Computed values

| crystal | symmetry | case | method | remark | result |
|---|---|---|---|---|---|
| Zn2Ru4NbGe | P4/mmm | - | PET-OMat-S (machine-learned potential) | - | lowest optical phonon frequency at Γ (imaginary shown as negative) 93.53 cm^-1 |
| CsCl-type RhMn | - | biaxially strained by +0.8% in the (110) plane | r²SCAN | - | lowest optical phonon frequency at Γ (imaginary shown as negative) 223.1 cm^-1 |
| Zn2Pd2CaBa | P-3m1 | - | r²SCAN | - | average Bader volume of Ba 28.8 Å³; average Bader volume of Ca 13.6 Å³; average Bader volume of Pd 28.9 Å³; average Bader volume of Zn 20.6 Å³ |
| β-gallium oxide | C2/m | Li–Li complex (Li_Ga–Li_Ga) | r²SCAN | the host may rearrange around Li_Ga–Li_Ga(+2); the host may rearrange around Li_Ga–Li_Ga(+1) | (2+/+) level relative to the valence band maximum -0.01 eV |
| C16H6Cu2N16 | P21/c | - | r2SCAN+rVV10 | - | elastic tensor component C46 -0.2 GPa |
| La6N5S | C2/m | - | r²SCAN | - | colour parameter L* 54; a* (CIELAB colour) -1; b* coordinate in CIELAB colour space 0.00; chroma (C*ab) 1 |
| GaIrCa | Pnma | - | r²SCAN | - | unscreened plasma frequency 3.89 eV; square root of the mean-square Fermi velocity 5.15 ×10⁵ m/s; electrical resistivity times electron MFP 17.6 ×10⁻¹⁶ Ω m²; ħω_p,min 3.20 eV; maximum Drude plasma frequency 4.26 eV; electrical resistivity times electron mean free path (ρ·λ) for transport along the best axis 14.5 ×10⁻¹⁶ Ω m² |
| ordered Ba0.5Ca0.5Zn5 | Pmmm | - | r²SCAN | - | average Bader volume of Ba 25.6 Å³; average Bader volume of Ca 14.4 Å³; average Bader volume of Zn 18.0 Å³ |